Simulation summary

r2SCAN+rVV10 predicts that Cs6Au2ICl3 (C2/m) has an electric field gradient Vzz at I of -1.64 ×10²¹ V/m², an I quadrupolar asymmetry parameter ηQ of 0.42, an absolute value of the nuclear quadrupole coupling constant of iodine of 27.4 MHz and a highest I NQR frequency of 7.94 MHz. r2SCAN gives SrCaCu2O4 (Amm2) a calculated energy band gap of 1.03 eV. HSE06 predicts that C4H7O4N7 (P-1) has a calculated energy band gap of 2.82 eV. r2SCAN gives titanium vanadium arsenide (Ti3V2As3) (No. 193) an electric field gradient Vzz at Ti of -1.74 ×10²¹ V/m², a Ti quadrupolar asymmetry parameter ηQ of 0.13, an absolute value of the nuclear quadrupole coupling constant of titanium of 10.4 MHz, a highest Ti NQR frequency of 2.22 MHz, an electric field gradient Vzz at V of -2.25 ×10²¹ V/m² and a V quadrupolar asymmetry parameter ηQ of 0.00. r2SCAN predicts that P substituting for Ge or Si at the SiO2/Si0.5Ge0.5(001) interface (1.62×10¹⁴ per cm²) (remark: an idealized interface; this method failed its lab check) has a bulk-to-interface segregation energy ΔE_seg (Si0.5Ge0.5 bulk reference) of -0.25 eV. r2SCAN gives intermetallic MnNi4Zn7 (No. 2) a ⟨q_Bader⟩(Mn) of 0.46 e, a ⟨q_Bader⟩(Ni) of -0.27 e and a ⟨q_Bader⟩(Zn) of 0.09 e. r2SCAN predicts that Zr2NiPdCu2Ga2 (No. 115) has a bulk modulus K of 153 GPa. r2SCAN+DMFT at 600 K with a fixed double counting, paramagnetic predicts that cobalt beryllium silicide (CoBe2Si) (No. 119) (double counting: fixed, bands: r2scan, kelvin: 600) has a DMFT spectral gap in the paramagnetic state of 0.0 eV, an effective mass enhancement from dynamical mean-field theory of 1.15, a DMFT electronic specific heat coefficient per formula unit of 2.7 mJ/(mol K²), a largest long-lived local moment along one axis in paramagnetic DMFT of 0.02 μ_B and a largest equal-time local moment ⟨m_z²⟩^(1/2) from dynamical mean-field theory (DMFT) of 1.23 μ_B. WC gives Sr2SiGeO6 (No. 123) (1 + 1 superlattice) a me* of 0.23 m_e. PBEsol predicts that AgIn5S4Se4 (No. 111) has a C33 of 36.16 GPa, a C44 of 17.85 GPa, a Poisson's ratio (Voigt–Reuss–Hill average) of 0.290, an isotropic aggregate VP of 3.127 km s⁻¹, a transverse sound velocity vt of the polycrystalline aggregate of 1.701 km s⁻¹ and an elastic-constant Debye temperature TD of 189.7 K. HSE06 gives barium aluminum niobate (No. 47) (on the lattice of Pb2AlNbO6) a calculated energy band gap of 1.72 eV. HSE06 gives interstitial Cl in TaI2Cl3 (P-1) a (+1/0) level relative to the valence band maximum of 1.58 eV, a (+1/0) level's depth below the conduction band minimum of 0.86 eV, a (0/-1) level relative to the valence band maximum of 1.66 eV and a (0/-1) level's depth below the conduction band minimum of 0.79 eV. r2SCAN predicts that lithium niobite (No. 194) has a shear elastic modulus of 111 GPa, a Young's modulus E of 273 GPa, a Poisson's ratio (μ) of 0.23, a density of 5.75 g/cm3, a bulk modulus of 158 GPa and a universal anisotropy factor AU of 1.3. HSE06 + SOC gives the InGaP (In content 37.5%)/aluminum arsenide heterojunction grown on AlAs(001) a conduction-band offset (AlAs minus In0.375Ga0.625P) of -0.074 eV, a valence-band offset (In0.375Ga0.625P minus AlAs) of 0.149 eV, a calculated bandgap of In0.375Ga0.625P of 1.918 eV and a calculated bandgap of AlAs of 1.992 eV. r2SCAN gives CePd2Ge2 (I4/mmm) a (ρλ)_max (worst transport axis) of 18.9 ×10⁻¹⁶ Ω m². r2SCAN+rVV10 with HSE06 band edges gives a missing Ga atom in chalcopyrite In0.5Ga0.5As (in the growth that favours it most) a ΔEf(q = +1) with the Fermi energy at the VBM of 1.80 eV, a ΔEf(q = 0) with the Fermi energy at the VBM of 2.64 eV, a ΔEf(q = -2) with the Fermi energy at the VBM of 3.58 eV and a ΔEf(q = -3) with the Fermi energy at the VBM of 4.29 eV. r2SCAN predicts that intermetallic Sr2Rh4ZnSn3 (No. 115) has a shear elastic modulus of 30.3 GPa, a Young's modulus E of 82.6 GPa, a Poisson's ratio (μ) of 0.36, a density of 7.83 g/cm3, a bulk modulus of 99.8 GPa and a universal anisotropy factor AU of 0.36. HSE06 + SOC gives CB electrons in Cu2SiTe2Se (No. 36) a Seebeck coefficient at 300 K and a carrier concentration of 1e+18 cm⁻³ of -503 μV/K, a Seebeck coefficient at 300 K and a carrier concentration of 1e+19 cm⁻³ of -308 μV/K, a Seebeck coefficient at 300 K and a carrier concentration of 1e+20 cm⁻³ of -137 μV/K and a Seebeck coefficient at 300 K and a carrier concentration of 1e+21 cm⁻³ of -40 μV/K. r2SCAN with HSE06 band edges gives interstitial Zn in wurtzite ZnS (P63mc) (remark: further charges may be stable) a zero-phonon energy for hole capture at a centre of charge +1 of 1.89 eV, a relaxation energy E_rel (hole capture, initial charge +1) of 0.53 eV, an average phonon energy ⟨ħω⟩ for hole trapping at a defect of charge +1 of 33 meV, a lower bound on the Huang–Rhys factor S for hole capture in charge state +1 of 16.1, a classical hole capture barrier (q = +1) of 0.87 eV and a peak emission energy Eem for hole capture at charge +1 (if radiative) of 1.36 eV. HSE06 predicts that Zr2TiSiO8 (No. 44) (on the lattice of Zr2TiGeO8) has a calculated energy band gap of 3.94 eV. r2SCAN with HSE06 band edges predicts that a native La interstitial in low-temperature La2WO6 (in the growth that favours it most) (remark: further charges may be stable) has a formation energy with the Fermi level at midgap of -0.11 eV. r2SCAN+U+rVV10 gives francium titanium chloride (FrTi2Cl7) (No. 11) an effective mass of holes in the b direction of 47 m_e. r2SCAN gives lithium bismuth magnesium fluoride (LiBiMgF6) (No. 163) an absolute value of the nuclear quadrupole coupling constant of bismuth of 66.1 MHz, a highest Bi NQR frequency of 11.0 MHz, an electric field gradient Vzz at Mg of 0.186 ×10²¹ V/m², a Mg quadrupolar asymmetry parameter ηQ of 0.00, an absolute value of the nuclear quadrupole coupling constant of magnesium of 0.893 MHz and a highest Mg NQR frequency of 0.268 MHz. SevenNet-0 (machine-learned potential) gives hafnium indium oxide (Hf2InO) (No. 194) (remark: doubtful: it relaxed to a cell whose proportions differ from the given one's by over 8%) a lowest ω_opt(Γ) (< 0 if imaginary) of 37.14 cm⁻¹. r2SCAN gives intermetallic MgNi (No. 221) a shear elastic modulus of 52 GPa and a Young's modulus E of 132 GPa. r2SCAN+rVV10 predicts that orthorhombic bismuth metasilicate (100) with a rhombohedral barium orthovanadate (01-12) overlayer has a minimum interfacial distance of 2.20 Å and an interface dipole potential of -0.935 eV. r2SCAN gives intermetallic Ba4Zn4Al (No. 86) an electronic DOS at the Fermi energy of 0.87 per eV per atom. r2SCAN shifted to the HSE06 gap gives calcium lutetium fluoride (CaLuF5) (No. 15) an E_onset (direct absorption, α = 1/μm) of 9.69 eV, a calculated absorption onset relative to the band gap of 0.30 eV, an E_onset (direct absorption, α = 10/μm) of 10.03 eV, a direct absorption coefficient at 589 nm of 0.00 per μm and a theoretical maximum power conversion efficiency of a 0.5 μm thick solar cell from direct absorption of 0.0 %. r2SCAN gives Y2SnS4 (R-3m) an average volume per atom of 26.1 Å³ per atom. r2SCAN predicts that barium palladium platinum antimonide (BaPdPtSb2) (No. 139) has a density of 9.18 g/cm3, a decomposition energy (negative if stable) of 8 meV/atom, a cohesive energy of 4.26 eV/atom and a N(EF) of 0.37 per eV per atom. PBEsol predicts that KLiAgVTe4 (No. 82) (remark: without LO-TO splitting) has a highest optical phonon frequency at Γ of 294 cm⁻¹. r2SCAN+U predicts that cesium vanadium fluoride (Cs2VF6) (No. 63) (remark: the magnetic order is undecided) has a max. atomic moment of 0.76 μ_B, a magnetization of 0.07 T and an E(lowest non-FM order) − E(FM) of 0.0 meV per magnetic atom.